First-principles data

formula & symmetry & case & theory & result \\
\hline
nickel(II) nitrate (Ni(NO₃)₂) & #205 & - & r2SCAN+U & B0 55 GPa \\
yttrium silver sulfide (Y₅AgS₈) & #82 & - & r2SCAN shifted to the HSE06 gap & index of refraction at 589 nm for light polarized perpendicular to the c-axis 2.86; nc(589 nm) 2.84 \\
BaSi2O2N2 & Pbcn & - & DFT (r2SCAN) & O-site Vzz 3.01 ×10²¹ V/m²; asymmetry parameter of the electric field gradient at O 0.40; O quadrupolar coupling constant CQ (absolute value) 1.86 MHz; maximum oxygen nuclear quadrupole resonance (NQR) frequency 0.543 MHz; N-site Vzz -3.62 ×10²¹ V/m²; asymmetry parameter of the electric field gradient at N 0.07 \\
Zn2Ge3O8 & C2/m & holes & r2SCAN with spin–orbit coupling & 900 K Seebeck coefficient when doped to 1e+18 carriers per cubic centimeter 768 μV/K; 900 K Seebeck coefficient when doped to 1e+19 carriers per cubic centimeter 569 μV/K; 900 K Seebeck coefficient when doped to 1e+20 carriers per cubic centimeter 371 μV/K; 900 K Seebeck coefficient when doped to 1e+21 carriers per cubic centimeter 176 μV/K \\
Y2FeCrO6 & P21/c & (10-1) surface, ending in 2 O over O & r2SCAN+U & Cr magnetic moment (topmost sites, within atomic spheres) 2.25 Bohr magnetons; Fe magnetic moment (topmost sites, within atomic spheres) 3.80 Bohr magnetons \\
La3Ga4Ge2 & C2/m & - & DFT (r2SCAN) & La 5d PDOS at EF (states/eV/La atom) 0.59; La 4f PDOS at EF (states/eV/La atom) 0.066; Ga 4s PDOS at EF (states/eV/Ga atom) 0.013; Ga 4p PDOS at EF (states/eV/Ga atom) 0.15; Ge 4s PDOS at EF (states/eV/Ge atom) 0.011; Ge 4p PDOS at EF (states/eV/Ge atom) 0.096 \\
yttrium nickel silicide (YNi₂Si₂) & #129 & - & DFT (LDA) & theoretical bandgap 0.00 eV \\
Y₂ZnAs₂Se & #62 & - & r2SCAN+rVV10 & enthalpy of formation -1.38 eV per atom \\
NiRhAu2 & P4mm & - & DFT (r2SCAN) & size of the spin moment per nickel atom with spin-orbit interaction included 0.94 Bohr magnetons; size of the spin moment per rhodium atom with spin-orbit interaction included 0.90 Bohr magnetons; total spin mag. moment incl. SO coupling 1.80 μB per formula unit \\
NbPt2Ni & I4/mmm & on the lattice of HfPt2Ni & DFT-PBEsol & S-wave velocity of the polycrystalline material 2.619 km/s; elastic-constant Debye temperature TD 353.7 K \\
In₄SeS₃ & #8 & - & HSE06+D3(BJ) & frequency of the lowest Γ-point optical mode (negative values denote imaginary frequencies) 46.83 cm⁻¹ \\
barium bismuth aluminum sulfide (BaBiAlS₄) & #12 & - & hybrid DFT (HSE06) & theoretical bandgap 2.34 eV \\